HSE run on melt-quenched amorphous Se₅₃As₃₂Ga₁₅ (remark: a learned potential made the glass) finished: computed E_g excluding tail states = 2.099 eV
HSE run on melt-quenched amorphous Se₅₆As₄₄ (remark: a learned potential made the glass) finished: computed E_g excluding tail states = 2.180 eV